crystal  space group  method  remark  result
CaSnO3  R-3  PBEsol  -  cell volume (hexagonal axes, Z = 6) 401.3 Å³
γ-iron oxyhydroxide  Cmc21  r2SCAN+U+rVV10  -  volume of the unit cell (16 atoms) 147.4 Å³; volume per atom 9.210 Å³
Ca-Ag compound Ca3Ag  Pm-3m  PBEsol  -  unit-cell volume 122.3 Å³; number of formula units Z 1; volume per atom 30.56 Å³
Ru-Ga compound RuGa2  I4/mmm  r2SCAN  -  cell volume V 83.91 Å³; number of formula units Z 2
Ca16Si14BAsN32  P2  r2SCAN  -  volume of the unit cell 761.6 Å³; number of atoms in the cell 64; volume per atom 11.90 Å³
double perovskite Sr2CoNbO6  Fm-3m  r2SCAN  -  conventional cell volume 467.6 Å³; number of atoms in the cell 40
RbAlSi (rubidium aluminum silicide)  P-6m2  MS2  -  unit-cell volume (3 atoms) 90.39 Å³
Sn2(PO4)F  P21/c  r2SCAN+rVV10  -  unit-cell volume 532.8 Å³; number of atoms in the cell 32
Nb5Si  Cmmm  rev-vdW-DF2  -  unit-cell volume 205.4 Å³; number of atoms in the cell 12
CaAg2Al  P63/mmc  r2SCAN  -  cell volume V 171.4 Å³; number of atoms in the cell 8; volume per atom 21.43 Å³
rutile hafnium oxide  -  vdW-DF2  -  volume of the unit cell 79.68 Å³; number of atoms in the cell 6
Ti2GeSiO8  C2/m  rigid-ion Morse (force field)  -  volume of the unit cell 231.6 Å³; number of formula units Z 2
Ca-Y-Cu compound Ca2YCu3  P4/mmm  MS-B86bl  -  unit-cell volume (6 atoms) 134.8 Å³
TlFeSe2  C2/m  r2SCAN  not the ground state; doubtful  unit cell volume (Z = 4) 392.3 Å³
SiSe2  P6322  PBEsol  -  unit cell volume (12 atoms) 400.8 Å³
Sr3Fe2B4C4AsP  Pcca  r2SCAN  -  volume of the conventional unit cell (60 atoms) 842.4 Å³